First-principles data

rhombohedral W7Cr in R-3m by r2SCAN → ε″ (interband, 3 eV) 21, ε″ (interband, 5 eV) 21
monoclinic CaVF4 in C2/c by r2SCAN+U → Ca root mean square displacement (1D RMSD) at 298 K 0.082 Å, V root mean square displacement (1D RMSD) at 298 K 0.078 Å, F root mean square displacement (1D RMSD) at 298 K 0.106 Å
orthorhombic CaGaF5 in P2_12_12_1 by r2SCAN → average net Bader charge per Ca atom 1.72 e, average net Bader charge per Ga atom 2.20 e, average net Bader charge per F atom -0.78 e
orthorhombic FrAuPaTe3 in Cmcm by r2SCAN+rVV10 → absolute value of the spin moment μ_S at the Pa site (SOC included) 0.98 Bohr magnetons
Au7Zn5 in C2/m by r2SCAN → Au 5d electron count per atom (filled states) 9.8, centroid of the occupied Au 5d PDOS (E_F = 0) -4.92 eV, Zn 3d electron count per atom (filled states) 10, centroid of the occupied Zn 3d PDOS (E_F = 0) -7.81 eV
tetragonal La2Rh3IrGe4 in P-4m2 by r2SCAN → worst-axis resistivity scaling figure of merit ρ_0 × λ 25.8 ×10⁻¹⁶ Ω m²
N in place of Si at the interface of CoSi2(001) on Si(001), sevenfold, 1.69×10¹⁴ per cm² by r2SCAN (remark: another sort of site lies lower; the contact is strongly strained; a lone dopant may differ; an idealized interface; this method failed its lab check) → segregation energy from bulk Si -0.66 eV, dopant energy at the interface relative to that in bulk CoSi2 -2.58 eV, solute partitioning energy from silicon into CoSi2 1.92 eV
Pt5InAs in P4/mmm by r2SCAN → average volume per atom 16.4 Å³/atom
tetragonal La4GeSe3 in I4/mmm by r2SCAN+rVV10 → V_zz at the Ge nucleus -2.66 ×10²¹ V/m², Ge-site field-gradient asymmetry parameter 0.00, magnitude of C_Q(Ge) 12.6 MHz, highest ν_NQR(Ge) 2.10 MHz
tetragonal BaMnSi in P4/nmm by r2SCAN+rVV10 → bulk elastic modulus 32 GPa
cubic Fe4O4(AsO4)3 in P-43m by r2SCAN+U → mass density 2.48 g/cm³
rhombohedral Bi2Se2S in R3m, point defect Se_i by r2SCAN+rVV10 with HSE06 band edges (remark: further charges may be stable) → ε(4+/2+) − E_v 0.31 eV, E_c − ε(4+/2+) 0.80 eV, ε(0/2-) − E_v 1.02 eV, E_c − ε(0/2-) 0.09 eV
monoclinic Ca8Ta11AsO38 in P2, (11-1) surface by r2SCAN → E_surf 0.97 J m⁻²
monoclinic MnGe7SeTe7 in Cm by PET-OMat-S (machine-learned potential) → bulk elastic modulus 31 GPa
rhombohedral Li2CrO4 (lithium chromate) in R-3 by r2SCAN → average atomic basin volume of lithium from Bader analysis 3.1 Å³, average atomic basin volume of chromium from Bader analysis 7.1 Å³, average atomic basin volume of oxygen from Bader analysis 17.7 Å³
rhombohedral HoAl3(BO3)4 (holmium aluminum borate) in R32, point defect F_O, lattice site 9e (0.85, 0, 0.5), growth environment where the defect forms most readily by r2SCAN with HSE06 band edges → formation energy with the Fermi level at midgap 1.03 eV
tetragonal BeMg4Te5 in I-4 by PET-MAD-S 1.6 (machine-learned potential) (remark: without LO-TO splitting) → maximum zone-center phonon frequency (no LO-TO splitting) 397 1/cm
orthorhombic Mg4RhSn2 in Cmmm by r2SCAN → Rh-4d N(E_F) per eV per Rh atom 0.34, Sn-5s N(E_F) per eV per Sn atom 0.031, Sn-5p N(E_F) per eV per Sn atom 0.44
ZrCo2P2 in P-3m1, +1% uniaxial strain along [11-20] by PBEsol → lowest zone-centre optic mode frequency (negative when imaginary) 170.6 1/cm
hexagonal TbAg3(CN)6·3H2O in P6_3/mcm by r2SCAN+rVV10 → basal-plane hole effective mass 1.3 mₑ, c-axis hole mass m_h,c 9.6 mₑ
orthorhombic Mn2Zn6Ga in Fmmm by r2SCAN → Ga 4p electron count per atom (filled states) 3.3, centroid of the occupied Ga 4p PDOS (E_F = 0) -3.92 eV
cubic Yb4AgPt3Sb4 in P-43m by optB86b-vdW (remark: doubtful) → N(E) within ~0.4 eV of E_F 0.547 states/eV per atom
monoclinic K2Zn3O4 in C2/c by r2SCAN → root mean square displacement (RMSD) of K along the crystallographic a axis at 298 K 0.128 Å, root mean square displacement (RMSD) of K along the crystallographic b axis at 298 K 0.124 Å, √⟨u_c²⟩ of K at 298 K 0.125 Å, root mean square displacement (RMSD) of Zn along the crystallographic a axis at 298 K 0.094 Å, root mean square displacement (RMSD) of Zn along the crystallographic b axis at 298 K 0.091 Å, √⟨u_c²⟩ of Zn at 298 K 0.089 Å
tetragonal Ba3PtO4 in I4/mmm by r2SCAN+SOC → spin splitting of the valence band 0.00 meV, VB spin-splitting coefficient α 0.00 eV Å, spin splitting Δ_CB 0.00 meV, spin-splitting coefficient α for conduction electrons 0.00 eV Å